Calculated properties

formula & space group & case & functional & result \\
\hline
PdAs$_3$ & #204 & - & r2SCAN & atomic volume 21 A^3/atom \\
VMo$_2$Rh$_9$ & #123 & - & r2SCAN & interband imaginary permittivity ε″ at 3 eV 25; interband imaginary permittivity ε″ at 5 eV 5.7 \\
P2TeSe6 & R3 & - & r²SCAN+rVV10 and r²SCAN & Fröhlich coupling constant α for holes 1.77; polaronic binding energy of a hole 38 meV; hole polaron effective mass 2.4 m₀; average ħω_LO 21 meV \\
K$_3$Pb$_2$PaO$_6$ & #164 & - & r2SCAN & electric field gradient V$_{zz}$ at Pb -42.1 ×10²¹ V/m²; Pb-site field-gradient asymmetry parameter 0.00; electric field gradient V$_{zz}$ at Pa -9.67 ×10²¹ V/m²; Pa-site field-gradient asymmetry parameter 0.00; electric field gradient V$_{zz}$ at O 5.01 ×10²¹ V/m²; O-site field-gradient asymmetry parameter 0.18 \\
LaCuMnSe$_3$ & #11 & - & HSE06 & high-frequency dielectric constant 7.83; real part of the refractive index 2.80; double refraction 0.164; sub-bandgap reflectance 0.224; α$_e$ 22.7 Å³ per formula unit \\
ScTlPo2 & R-3m & - & r²SCAN+rVV10 & minimum Sc–Po interatomic distance 3.03 angstrom; minimum Tl–Po interatomic distance 3.45 angstrom \\
Sc$_6$SbAs$_2$S$_3$ & #12 & - & r2SCAN & CIELAB lightness 63; colour parameter a* 1; CIELAB yellow-blue coordinate b* -4; colour coordinate C* (CIELAB) 4 \\
Hf$_2$TiN$_3$(1 0 0) surface & #11 & 5.4 Å film & r2SCAN & DOS near E$_F$ (about ±0.2 eV) 0.334 states/eV per atom \\